Tl(H2)(SH) (Pmc2_1, #26) by r2SCAN+rVV10 -> ΔEf -0.14 eV per atom
CrRh2Au (P4/mmm, #123) by r²SCAN -> ΔEf -0.05 eV per atom
CsAuPb2 (Cmcm, #63) by r²SCAN -> ΔEf -0.32 eV per atom
YScMgGa (F-43m, #216) by r²SCAN -> ΔEf -0.36 eV per atom
CsSc17Hf5Se24S12 (P2/m, #10) by r2SCAN+rVV10 -> ΔEf -1.92 eV per atom
ScMgAgAl (F-43m, #216) by r²SCAN -> ΔEf -0.28 eV per atom
BaTe (P6_3/mmc, #194) by r2SCAN+rVV10 -> ΔEf -2.03 eV per atom; vs experiment: BaTe (NaCl type (B1), Fm-3m): formation enthalpy -266 kJ/mol (298 K)
K2SrCdNiS4 (Cm, #8) by GGA-PBEsol -> ΔEf -1.03 eV per atom
MgZnNiMnTi4O12 (P1, #1) by r2SCAN+U -> ΔEf -2.81 eV per atom
Sr2BiSb2 (Immm, #71) by r2SCAN+rVV10 -> ΔEf -0.93 eV per atom
Sc3Ir2In3 (P-62m, #189) by r²SCAN -> ΔEf -0.75 eV per atom
ordered Zr0.5Hf0.5N (Pmma, #51) by HSE06 (remark: doubtful: it includes the strain energy of another functional's geometry) -> ΔEf -1.78 eV per atom
SrY2Ge2 (P4/mbm) by r²SCAN -> ΔEf -0.68 eV per atom
CaLa2Se4 (Cmcm, #63) by r2SCAN+rVV10 -> ΔEf -2.24 eV per atom
ScNiSi2 (Cmcm, #63) by r²SCAN -> ΔEf -0.67 eV per atom
BaCaBi (P4/nmm, #129) by mBEEF -> ΔEf -0.79 eV per atom